At the r2SCAN+U level, Cs2Co3CrF12 (R-3m) shows a total magnetic moment per atom of 0.39 μB per atom. According to r2SCAN, Mg$_{2}$FePd$_{9}$ (P4/mmm, #123) has a total magnetic moment per atom of 0.40 μB per atom. According to r2SCAN+rVV10, Hf$_{2}$TiN (Immm, #71) has a total magnetic moment per atom of 0.00 μB per atom. According to r2SCAN+U, Ba$_{3}$Co$_{3}$Fe$_{2}$O$_{12}$ (Ia-3d, #230) has a total magnetic moment per atom of 0.25 μB per atom. At the r2SCAN+U level, TiBO3 (C2/c) shows a total magnetic moment per atom of 0.20 μB per atom. According to HSE06, Ba$_{2}$B$_{4}$Se$_{13}$ (P2$_{1}$/c, #14) has a total magnetic moment per atom of 0.00 μB per atom. At the r2SCAN level, TaVRu (I4mm) shows a total magnetic moment per atom of 0.00 μB per atom. At the r2SCAN level, Ca3CdO4 (C2/m) shows a total magnetic moment per atom of 0.00 μB per atom. At the r2SCAN+U level, YMO (YMnO$_{3}$) (P2$_{1}$/c, #14) shows a total magnetic moment per atom of 0.00 μB per atom. In experiments on YMnO3 (hexagonal, P63cm), the saturation moment per atom is 0.04 μB (in a saturating field, average per Mn over oxygen-deficient strained film on Al2O3 with coexisting ferromagnetic and antiferromagnetic regions, SQUID magnetometry). At the r2SCAN level, CuTi$_{6}$N$_{4}$ (R-3m, #166) (remark: the magnetic order is undecided) shows a total magnetic moment per atom of 0.05 μB per atom. At the r2SCAN+rVV10 level, Cs2MnTe2 (Ibam) shows a total magnetic moment per atom of 0.00 μB per atom. At the r2SCAN level, Cd$_{2}$MnNbO$_{6}$ (C2, #5) (remark: not the ground state) shows a total magnetic moment per atom of 0.40 μB per atom. According to r2SCAN+U, BaNpTiO$_{6}$ (P-31c, #163) has a total magnetic moment per atom of 0.11 μB per atom. At the HSE06 level, pyrochlore lanthanum hafnium oxide shows a total magnetic moment per atom of 0.00 μB per atom. According to r2SCAN, Fe$_{5}$Co$_{6}$Ge (Immm, #71) has a total magnetic moment per atom of 2.12 μB per atom. At the r2SCAN+rVV10 level, Mg$_{3}$Te$_{2}$S (P3m1, #156) shows a total magnetic moment per atom of 0.00 μB per atom.